Calculated properties

According to HSE06+D3, PtSn2Se2S4 (space group No. 8) has an average bond length from S to its 3 closest atoms of 2.490 Å and an average bond length from Se to its 3 closest atoms of 2.635 Å.